Compound & Space group & Theory & B_0 [GPa] \\
\hline
Fe7Sn8 & P2/m & r²SCAN & 84 \\
zinc-blende SiGe & F-43m & MACE-MPA-0 (machine-learned potential) & 75 \\
Li14Mg4Cd2ZnSi7Te28 & Cm & r²SCAN & 28 \\
MgMn4O8 & Pc & r2SCAN+U & 134 \\